Q: What does r2SCAN meta-GGA give for ordered Hf0.5Zr0.375Ti0.125 (#25)?
A: The energy above the convex hull is 50 meV atom⁻¹, the atomization energy per atom is 5.87 eV/atom, the Fermi-level density of states is 0.99 per eV per atom, the Sommerfeld parameter γ from the bare DOS at EF is 2.32 mJ/(mol K²), the ρ is 9.81 g/cm³ and the ΔEf with SOC is 0.027 eV/atom.

Q: What does r2SCAN meta-GGA give for Zr2Co5ZnB2 (#127)?
A: The energy above the convex hull is 31 meV atom⁻¹, the atomization energy per atom is 5.29 eV/atom, the Fermi-level density of states is 0.24 per eV per atom, the Sommerfeld parameter γ from the bare DOS at EF is 5.7 mJ/(mol K²) and the ρ is 8.15 g/cm³.

Q: What does r2SCAN meta-GGA give for Cu3Mn4S8 (#8)?
A: The energy above the convex hull is 42 meV atom⁻¹, the atomization energy per atom is 3.92 eV/atom, the Fermi-level density of states is 0.23 per eV per atom, the Sommerfeld parameter γ from the bare DOS at EF is 8.2 mJ/(mol K²) and the ρ is 4.17 g/cm³.

Q: What does r2SCAN meta-GGA give for BaSrBiMgO6 (#216)?
A: The energy above the convex hull is 94 meV atom⁻¹, the atomization energy per atom is 4.64 eV/atom, the Fermi-level density of states is 0.50 per eV per atom, the Sommerfeld parameter γ from the bare DOS at EF is 11.7 mJ/(mol K²), the ρ is 6.54 g/cm³ and the ΔEf with SOC is -2.108 eV/atom.

Q: What does r2SCAN meta-GGA give for Mg3Ag2Al (#123)?
A: The energy above the convex hull is 55 meV atom⁻¹, the atomization energy per atom is 2.53 eV/atom, the Fermi-level density of states is 0.26 per eV per atom, the Sommerfeld parameter γ from the bare DOS at EF is 3.66 mJ/(mol K²) and the ρ is 4.76 g/cm³.

Q: What does r2SCAN meta-GGA give for TaNbIn (I4mm)?
A: The energy above the convex hull is 85 meV atom⁻¹, the atomization energy per atom is 5.59 eV/atom, the Fermi-level density of states is 0.65 per eV per atom, the Sommerfeld parameter γ from the bare DOS at EF is 4.62 mJ/(mol K²), the ρ is 11.18 g/cm³ and the ΔEf with SOC is 0.003 eV/atom.

Task: estimate the r2SCAN meta-GGA result for Co2As (Fm-3m).
Answer: energy above the convex hull 156 meV atom⁻¹, atomization energy per atom 4.09 eV/atom, Fermi-level density of states 0.51 per eV per atom, Sommerfeld parameter γ from the bare DOS at EF 3.60 mJ/(mol K²) and ρ 8.47 g/cm³
Experiment gives Co2As (phase not stated) a density of 8.28 g/cm³.

Task: estimate the r²SCAN+rVV10 result for BaPdGa (#129).
Answer: energy above the convex hull 58 meV atom⁻¹, atomization energy per atom 3.87 eV/atom, Fermi-level density of states 0.63 per eV per atom, Sommerfeld parameter γ from the bare DOS at EF 4.47 mJ/(mol K²) and ρ 6.34 g/cm³

Q: What does r²SCAN+rVV10 give for La4O (#221)?
A: The energy above the convex hull is 18 meV atom⁻¹, the atomization energy per atom is 5.19 eV/atom, the Fermi-level density of states is 1.07 per eV per atom, the Sommerfeld parameter γ from the bare DOS at EF is 12.65 mJ/(mol K²) and the ρ is 6.88 g/cm³.

Q: What does r2SCAN meta-GGA give for Hf3TaFe8 (R3m)?
A: The energy above the convex hull is 5 meV atom⁻¹, the atomization energy per atom is 5.57 eV/atom, the Fermi-level density of states is 0.50 per eV per atom, the Sommerfeld parameter γ from the bare DOS at EF is 14.2 mJ/(mol K²), the ρ is 11.33 g/cm³ and the ΔEf with SOC is -0.211 eV/atom.

Q: What does r2SCAN meta-GGA give for ZrV2Ni4As4 (#6)?
A: The energy above the convex hull is 20 meV atom⁻¹, the atomization energy per atom is 4.70 eV/atom, the Fermi-level density of states is 0.37 per eV per atom, the Sommerfeld parameter γ from the bare DOS at EF is 9.6 mJ/(mol K²) and the ρ is 7.46 g/cm³.

Q: What does r2SCAN meta-GGA give for VNi7As2 (I4/mmm)?
A: The energy above the convex hull is 49 meV atom⁻¹, the atomization energy per atom is 4.49 eV/atom, the Fermi-level density of states is 0.62 per eV per atom, the Sommerfeld parameter γ from the bare DOS at EF is 14.7 mJ/(mol K²) and the ρ is 8.26 g/cm³.